Simulation summary

SrSb4Te6I2 (space group No. 20) by HSE06 → calculated band-gap energy 1.1 eV
CdAuEu (space group No. 62) by r²SCAN → calculated band-gap energy 0.0 eV
CoCe2BaS5 (space group No. 140) by r²SCAN → calculated band-gap energy 0.3 eV
CsFePuSe3 (space group Cmcm) by HSE06 → calculated band-gap energy 0.7 eV
BaLiK2Br5 (space group No. 36) by HSE06 → calculated band-gap energy 5.5 eV
CuHoGe (space group No. 186) by HSE06 (remark: 4f levels left out) → calculated band-gap energy 0.0 eV
AuRbSe (space group No. 51) by HSE06 → calculated band-gap energy 1.9 eV
ThOs2Ge2 (space group I4/mmm) by HSE06 → calculated band-gap energy 0.0 eV